First-principles data

## Li2TeS3 (P21/c)
r²SCAN results
net magnetic moment: 0.00 μB/formula unit